DFT results

Q: What does DFT (r2SCAN) give for hafnium replacing silicon next to a missing oxygen atom (Hf_Si–v_O) in quartz (SiO2) (P3221)?
A: The pair binding energy ((Hf_Si–v_O)^{0} from Hf_Si^{0} + v_O^{0}, energy released on pairing) is 0.05 eV and the pair binding energy ((Hf_Si–v_O)^{1-} from Hf_Si^{0} + v_O^{1-}, energy released on pairing) is 0.69 eV.

Task: estimate the DFT (r2SCAN) result for an arsenic–boron divacancy (v_As–v_B) in cubic BAs (F-43m) (remark: v_As–v_B can rearrange into a lower defect; v_As(-1) can rearrange into a lower defect).
Answer: pair binding energy ((v_As–v_B)^{3-} from v_As^{1-} + v_B^{2-}, energy released on pairing) 1.65 eV

Task: estimate the hybrid DFT (HSE06) result for boron replacing silicon next to carbon replacing silicon (B_Si–C_Si) in β-Si3N4 (remark: some electrons of B_Si–C_Si(-4) may be the host's own; B_Si–C_Si(-4) may not be converged).
Answer: pair binding energy ((B_Si–C_Si)^{4-} from B_Si^{1-} + C_Si^{3-}, energy released on pairing) -0.69 eV

Q: What does DFT (r2SCAN) give for rhenium replacing tungsten next to a missing tungsten atom (Re_W–v_W) in 2H-WSe2 (remark: the donor level of Re_W is probably too deep)?
A: The pair binding energy ((Re_W–v_W)^{0} from Re_W^{1+} + v_W^{1-}, energy released on pairing) is 0.55 eV, the pair binding energy ((Re_W–v_W)^{1-} from Re_W^{1+} + v_W^{2-}, energy released on pairing) is 0.96 eV and the pair binding energy ((Re_W–v_W)^{2-} from Re_W^{0} + v_W^{2-}, energy released on pairing) is 1.09 eV.

Task: estimate the hybrid DFT (HSE06) result for germanium replacing aluminum next to oxygen replacing nitrogen (Ge_Al–O_N) in aluminum nitride AlN.
Answer: pair binding energy (EF at the VBM, energy released on pairing) -1.12 eV, pair binding energy (EF at midgap, energy released on pairing) -1.12 eV, pair binding energy (EF at the CBM, energy released on pairing) 1.85 eV and pair binding energy (neutral pair from neutral constituents, energy released on pairing) 3.30 eV

Task: estimate the hybrid DFT (HSE06) result for Nb on Ti's site next to interstitial H in anatase TiO2 (I41/amd).
Answer: pair binding energy ((Nb_Ti–H_i)^{2+} from Nb_Ti^{1+} + H_i^{1+}, energy released on pairing) -0.15 eV

Task: estimate the DFT (r2SCAN) result for magnesium replacing aluminum next to silicon replacing aluminum (Mg_Al–Si_Al) in theta-Al2O3 (C2/m).
Answer: pair binding energy ((Mg_Al–Si_Al)^{1+} from Mg_Al^{0} + Si_Al^{1+}, energy released on pairing) -0.07 eV, pair binding energy ((Mg_Al–Si_Al)^{0} from Mg_Al^{1-} + Si_Al^{1+}, energy released on pairing) 0.63 eV and pair binding energy ((Mg_Al–Si_Al)^{2-} from Mg_Al^{1-} + Si_Al^{1-}, energy released on pairing) -0.04 eV

Task: estimate the PBE0 result for carbon replacing oxygen next to zirconium replacing gallium (C_O–Zr_Ga) in beta-Ga2O3.
Answer: pair binding energy ((C_O–Zr_Ga)^{1+} from C_O^{0} + Zr_Ga^{1+}, energy released on pairing) -0.44 eV and pair binding energy ((C_O–Zr_Ga)^{1-} from C_O^{2-} + Zr_Ga^{1+}, energy released on pairing) 0.71 eV

Q: What does PBE0 give for Al on Zr's site next to C on O's site in monoclinic ZrO2 (P21/c)?
A: The pair binding energy ((Al_Zr–C_O)^{2+} from Al_Zr^{1-} + C_O^{3+}, energy released on pairing) is 2.64 eV, the pair binding energy ((Al_Zr–C_O)^{1+} from Al_Zr^{1-} + C_O^{2+}, energy released on pairing) is 2.41 eV and the pair binding energy ((Al_Zr–C_O)^{3-} from Al_Zr^{1-} + C_O^{2-}, energy released on pairing) is -0.33 eV.

Task: estimate the hybrid DFT (HSE06) result for beryllium replacing gallium next to tin replacing gallium (Be_Ga–Sn_Ga) in gallium arsenide GaAs.
Answer: pair binding energy (EF at the VBM, energy released on pairing) 0.31 eV, pair binding energy (EF at midgap, energy released on pairing) 0.31 eV, pair binding energy (EF at the CBM, energy released on pairing) 0.31 eV and pair binding energy (neutral pair from neutral constituents, energy released on pairing) 1.66 eV

Task: estimate the DFT (r2SCAN) result for magnesium replacing hafnium next to niobium replacing hafnium (Mg_Hf–Nb_Hf) in monoclinic HfO2.
Answer: pair binding energy ((Mg_Hf–Nb_Hf)^{1-} from Mg_Hf^{2-} + Nb_Hf^{1+}, energy released on pairing) 0.62 eV, pair binding energy ((Mg_Hf–Nb_Hf)^{2-} from Mg_Hf^{2-} + Nb_Hf^{0}, energy released on pairing) 0.12 eV and pair binding energy ((Mg_Hf–Nb_Hf)^{3-} from Mg_Hf^{2-} + Nb_Hf^{1-}, energy released on pairing) -0.36 eV

Task: estimate the PBE0 result for fluorine replacing oxygen next to lanthanum replacing zirconium (F_O–La_Zr) in zircon-type ZrSiO4.
Answer: pair binding energy ((F_O–La_Zr)^{1+} from F_O^{1+} + La_Zr^{0}, energy released on pairing) 0.35 eV and pair binding energy ((F_O–La_Zr)^{0} from F_O^{1+} + La_Zr^{1-}, energy released on pairing) 0.59 eV

Task: estimate the hybrid DFT (HSE06) result for N on O's site next to a vacancy of O in cubic Y2O3 (Ia-3) (remark: N_O–v_O(+6) has rearranged away from the named sites; N_O–v_O(+6) may not be converged).
Answer: pair binding energy (Fermi level at the host's own trapped hole's level, energy released on pairing) -2.26 eV

Task: estimate the hybrid DFT (HSE06) result for a missing oxygen atom next to the hydrogen interstitial (v_O–H_i) in ordered Hf0.5Zr0.5O2 (Pc) (chemically ordered alloy).
Answer: pair binding energy (Fermi level at the host's own trapped hole's level, energy released on pairing) -0.13 eV and pair binding energy (EF at the CBM, energy released on pairing) 0.57 eV

Task: estimate the hybrid DFT (HSE06) result for phosphorus replacing silicon next to a missing hafnium atom (P_Si–v_Hf) in HfSiO4 (I41/amd) (remark: the host may rearrange around P_Si–v_Hf(+2); P_Si–v_Hf can rearrange into a lower defect; the host may rearrange around v_Hf(+1)).
Answer: pair binding energy ((P_Si–v_Hf)^{2+} from P_Si^{1+} + v_Hf^{1+}, energy released on pairing) 0.35 eV

Task: estimate the hybrid DFT (HSE06) result for nitrogen replacing oxygen next to nitrogen replacing oxygen (N_O–N_O) in indium gallium zinc oxide InGaZnO4 (P2/m) (chemically ordered alloy) (remark: N_O–N_O(+3) may not be converged; the host may rearrange around N_O(+3); N_O(+3) may not be converged).
Answer: pair binding energy ((N_O–N_O)^{3+} from N_O^{0} + N_O^{3+}, energy released on pairing) 3.36 eV